First-principles data

1. Ba2AlNbO6 [Fm-3m], O vacancy, in the growth that favours it most: r²SCAN with HSE06 band edges formation energy with Fermi level at valence band top (charge +2) -4.82 eV, formation energy with Fermi level at valence band top (charge +1) -1.60 eV, formation energy with Fermi level at valence band top (charge 0) 2.29 eV, formation energy with Fermi level at valence band top (charge -1) 6.53 eV
2. lanthanum magnesium zinc telluride (La2MgZnTe5) [Cmc2_1], missing Zn atom, in the growth environment that most promotes this defect: r²SCAN+rVV10 with HSE06 band edges (remark: further charges may be stable) formation energy with Fermi level at valence band top (charge +2) 1.20 eV, formation energy with Fermi level at valence band top (charge 0) 1.28 eV, formation energy with Fermi level at valence band top (charge -1) 1.95 eV, formation energy with Fermi level at valence band top (charge -2) 2.26 eV
3. BaSrGeS4 [P2_1/m], missing Ge atom, in the growth environment that most promotes this defect: r²SCAN+rVV10 with HSE06 band edges (remark: By its imaginary polar vibration the perfect crystal would distort at 0 K, and these numbers are for the undistorted form) formation energy with Fermi level at valence band top (charge -4) 9.53 eV
4. Ba3As14 [P21/c], Sn on As's site, site 4e at 0.34 0.72 0.72, in the growth that favours it most: r²SCAN+rVV10 with HSE06 band edges (remark: further charges may be stable) formation energy with Fermi level at valence band top (charge +1) 1.22 eV, formation energy with Fermi level at valence band top (charge 0) 0.95 eV, formation energy with Fermi level at valence band top (charge -1) 1.33 eV
5. Bi2S6O21 [P-1], interstitial H, in the growth that favours it most: r²SCAN+rVV10 with HSE06 band edges formation energy with Fermi level at valence band top (charge +1) -2.31 eV, formation energy with Fermi level at valence band top (charge -1) 4.13 eV
6. C18H32CdN6O8 [C2], missing O atom, 4c position, (x, y, z) = (0.04, 0.62, 0.17), μi fixed by equilibrium with the crystal's decomposition products: r²SCAN+rVV10 with HSE06 band edges formation energy with Fermi level at valence band top (charge +2) -0.39 eV, formation energy with Fermi level at valence band top (charge +1) 0.01 eV, formation energy with Fermi level at valence band top (charge 0) 1.95 eV, formation energy with Fermi level at valence band top (charge -1) 7.53 eV
7. NaZnPO4 [P2_1/c], antisite Na on the Zn sublattice, in the growth environment that most promotes this defect: r²SCAN with HSE06 band edges (remark: further charges may be stable) formation energy with Fermi level at valence band top (charge 0) 1.55 eV, formation energy with Fermi level at valence band top (charge -1) 3.48 eV
8. La3Cu3Bi4 [I-43d], Mg on La's site, in the growth that favours it most: r²SCAN+rVV10 with HSE06 band edges formation energy with Fermi level at valence band top (charge 0) 1.27 eV, formation energy with Fermi level at valence band top (charge -1) 1.28 eV
9. MgSn2O3 [Pnma], In on Sn's site, site 4c at 0.27 0.25 0.5, in the growth that favours it most: r²SCAN with HSE06 band edges (remark: further charges may be stable) formation energy with Fermi level at valence band top (charge 0) 0.79 eV, formation energy with Fermi level at valence band top (charge -1) 1.22 eV
10. bulk Janus 2H-MoSeS, missing Mo atom, in the growth environment that most promotes this defect: r²SCAN+rVV10 with HSE06 band edges formation energy with Fermi level at valence band top (charge -4) 8.32 eV
11. ordered Hg0.5Cd0.5O [R-3m], Cl atom occupying an O lattice site, in equilibrium with the competing phases the host would decompose into: r²SCAN with HSE06 band edges formation energy with Fermi level at valence band top (charge -1) 4.00 eV
12. defect chalcopyrite ZnGa2Se4, missing Se atom, in the growth environment that most promotes this defect: r²SCAN with HSE06 band edges formation energy with Fermi level at valence band top (charge +2) 0.11 eV, formation energy with Fermi level at valence band top (charge +1) 1.33 eV, formation energy with Fermi level at valence band top (charge 0) 1.81 eV, formation energy with Fermi level at valence band top (charge -1) 4.08 eV, formation energy with Fermi level at valence band top (charge -2) 5.92 eV
13. CdZn4Se4S [Imm2], antisite Cd on the Zn sublattice, defect at 4d (0, 0.2, 0.02), synthesis conditions under which it forms most readily: r²SCAN with HSE06 band edges formation energy with Fermi level at valence band top (charge 0) 0.11 eV
14. hexagonal BN, K atom occupying a B lattice site, in the growth environment that most promotes this defect: r²SCAN+rVV10 with HSE06 band edges formation energy with Fermi level at valence band top (charge +1) 6.48 eV, formation energy with Fermi level at valence band top (charge 0) 6.99 eV, formation energy with Fermi level at valence band top (charge -1) 9.37 eV, formation energy with Fermi level at valence band top (charge -2) 13.20 eV
15. Ba2GeAs2 [P2_1/c], O atom occupying an As lattice site, 4e site, x = 0.24, y = 0.6, z = 0.66, in the growth limit that most favours the defect: r²SCAN+rVV10 with HSE06 band edges formation energy with Fermi level at valence band top (charge +1) 1.03 eV, formation energy with Fermi level at valence band top (charge 0) 1.60 eV, formation energy with Fermi level at valence band top (charge -1) 1.82 eV
16. ZnMo2O7 [P21], Al on Zn's site, in the growth that favours it most: r²SCAN with HSE06 band edges (remark: further charges may be stable) formation energy with Fermi level at valence band top (charge +1) -2.49 eV, formation energy with Fermi level at valence band top (charge 0) 1.00 eV